Compound & Space group & System & Theory & Result \\
\hline
MgV$_{3}$O$_{7}$(110) surface & Pnma & top layer O, then V and 2 O & r2SCAN+U & position of filled surface states above the valence band edge 0.58 eV; bulk CBM minus lowest unoccupied surface-state energy 0.56 eV; tensile surface stress τ averaged over in-plane directions 1.0 N/m \\
olivine-type Ca$_{2}$SiSe$_{4}$(110) surface & - & top layer Se, then Se & r2SCAN+rVV10 & position of filled surface states above the valence band edge 1.57 eV; bulk CBM minus lowest unoccupied surface-state energy 0.31 eV; tensile surface stress τ averaged over in-plane directions 0.4 N/m \\
CaYCuS$_{3}$(001) surface & Cmcm & top layer half a layer of CaCuS, then S & DFT-r2SCAN & position of filled surface states above the valence band edge 0.36 eV; tensile surface stress τ averaged over in-plane directions -0.4 N/m \\
KPdPS4 & P42/mnm & (112) surface, ending in S over half a plane of P and 2 S & r2SCAN+rVV10 & position of filled surface states above the valence band edge 0.94 eV; bulk CBM minus lowest unoccupied surface-state energy 0.44 eV; tensile surface stress τ averaged over in-plane directions 0.1 N/m \\
Sr2PtHfO6 & P21/c & (10-1) surface, ending in 2 O over O & DFT-r2SCAN & position of filled surface states above the valence band edge 0.21 eV; bulk CBM minus lowest unoccupied surface-state energy 1.24 eV; tensile surface stress τ averaged over in-plane directions 0.6 N/m \\
La$_{2}$Mn$_{2}$O$_{3}$Se$_{2}$(103) surface & I4/mmm & top layer half a layer of MnO, then Se & DFT-r2SCAN & position of filled surface states above the valence band edge 0.11 eV; tensile surface stress τ averaged over in-plane directions 2.0 N/m \\
yttrium carbodiimide(11$\bar{2}$0) surface & R$\bar{3}$c & top layer CN$_{4}$, then 2 C & DFT-r2SCAN & position of filled surface states above the valence band edge 1.23 eV; tensile surface stress τ averaged over in-plane directions 0.2 N/m \\
In3GaO6 & Ia-3 & (111) surface, ending in 3 O over 3 O and 6 O & DFT-r2SCAN & position of filled surface states above the valence band edge 0.42 eV; tensile surface stress τ averaged over in-plane directions 1.9 N/m \\